Cd2PbSSe2 [No. 164] / WC / cell volume V: 141.9 Å³ / number of atoms in the cell: 6
GaAlP2 [P21/m] / r²SCAN-L / cell volume V: 165.2 Å³ / number of formula units Z: 2 / volume per atom: 20.65 Å³